Computed values

## CdRh2O4 in Fd-3m, #227
r2SCAN results
high-frequency dielectric constant: 7.50
ε0 − ε∞: 3.63
refr. index: 2.74
Δn: 0.000
below-bandgap Fresnel reflectance: 0.216
electronic polarizability: 13.9 Å³ per formula unit

## Ru2ZnSi in Cmcm, #63
r2SCAN results
spectral width of the indefinite-permittivity range: 0.00 eV
interband ε2 averaged over 800–2500 nm: 29

## NdRh3B in Pm-3m, #221
CHGNet 0.3.0 (machine-learned potential) results
isotropic shear modulus μ (Hill approximation): 26.66 GPa
E_VRH: 75.57 GPa
C11: 228.7 GPa
C12: 113.4 GPa
C44: 14.98 GPa
Poisson's ratio νH in the Hill approximation: 0.417

## C10H13Cl3N4Ni in Cc, #9
r2SCAN+rVV10 results
heat of formation: -0.25 eV/atom

## SrBOF3 in P2_1/c, #14, at T = 300 K
r2SCAN results
cubic force at classical thermal amplitudes (% of harmonic): 13
percentage of the inverse lifetime of heat-carrying phonons due to four-phonon collisions: 13
Wigner coherence term as a percentage of total κL: 18

## 4H-germanium in P6_3/mmc, #194, +1% uniaxial deformation along [0001]
SOGGA results
strain-induced change in total energy: 0.844 meV/atom
σ_uniaxial (tensile > 0): 1.240 GPa

## Cr4As3 in Cm, #8
r2SCAN results
nearest-neighbour Cr–As distance: 2.53 Å

## C12H15BN2 in P2_1/m, #11
r2SCAN+rVV10 results
heat of formation: -0.05 eV/atom